First-principles data

Task: estimate the DFT-r2SCAN result for SnPt6Ba2P (space group C2/m, no. 12) (remark: metallic, and in good metals electrons carry most of the heat).
Answer: K/G 3.39, P-wave velocity VP 3.56 km s⁻¹, transverse wave speed cT 1.64 km s⁻¹, vm 1.85 km s⁻¹, Debye characteristic temperature 195 K and theoretical minimum κL 0.48 W/m·K

Q: What does r²SCAN shifted to the HSE06 gap give for ThCe3O8 (space group Pm-3m, no. 221)?
A: The long-wavelength refractive index is 2.32, the high-frequency dielectric constant is 5.38, the refractive index at a wavelength of 589 nm is 2.44, the Abbe number is 14, the direct absorption edge (α = 1 μm⁻¹) is 3.64 eV and the theoretical absorption onset energy minus bandgap is 0.34 eV.

Task: estimate the DFT-r2SCAN result for Zn4Cu4Y3 (space group Immm, no. 71).
Answer: mean Bader basin volume V_Bader of Y 16.1 Å3, mean Bader basin volume V_Bader of Cu 19.3 Å3 and mean Bader basin volume V_Bader of Zn 18.3 Å3

Q: What does DFT-r2SCAN give for RhNbBaAs2 (space group I-4m2, no. 119)?
A: The mean Bader basin volume V_Bader of Ba is 26.8 Å3, the mean Bader basin volume V_Bader of Nb is 15.4 Å3, the mean Bader basin volume V_Bader of Rh is 20.7 Å3 and the mean Bader basin volume V_Bader of As is 25.7 Å3.

Q: What does DFT-HSE06 give for Au2BaSiSe4(010) (space group I222, no. 23) (top layer 2 Se, then BaAu2Si, from the bulk band edges)?
A: The surface IP is 5.3 eV.

Q: What does DFT-r2SCAN give for Al3PtNb12 (space group Pmmm, no. 47)?
A: The absorption cross section per unit volume of a small sphere in water from 400 to 700 nm is 11 μm²/μm³ and the absorption cross section per unit volume of a small sphere in water from 700 to 1350 nm is 3.6 μm²/μm³.

Task: estimate the DFT-HSE06 result for Al3GaIn2N6 (space group P3m1, no. 156).
Answer: theoretical energy band gap 1.9 eV

Q: What does DFT-PBEsol give for InCaClBr2 (space group Cmcm, no. 63)?
A: The transverse wave speed cT in a polycrystalline solid is 1.618 km s⁻¹ and the Debye temperature from elastic constants is 173.7 K.